Computed values

Calculations on the (001) surface of Bi7Ta3O18 (P1) with DFT (r2SCAN) (remark: perhaps lowered by a distortion) yield a surface energy of 0.68 J/m².